Computed values

Ca-Pd-Ag compound Ca₄Pd₃Ag in Pmm2 | r²SCAN | plasma frequency ωp: 3.96 eV | root mean square (RMS) electron velocity on the Fermi surface: 6.53 ×10⁵ m/s | resistivity–mean free path product (ρλ): 21.9 ×10⁻¹⁶ Ω m² | lowest plasma frequency ωp: 3.52 eV | largest principal value of ωp: 4.69 eV | ρλ product along the best axis: 17.0 ×10⁻¹⁶ Ω m²
Sc-Rh-Ga compound Sc₃RhGa₂ in P4/mmm | r²SCAN | plasma frequency ωp: 3.93 eV | root mean square (RMS) electron velocity on the Fermi surface: 4.91 ×10⁵ m/s | resistivity–mean free path product (ρλ): 16.5 ×10⁻¹⁶ Ω m² | lowest plasma frequency ωp: 3.62 eV | largest principal value of ωp: 4.07 eV | ρλ product along the best axis: 15.0 ×10⁻¹⁶ Ω m²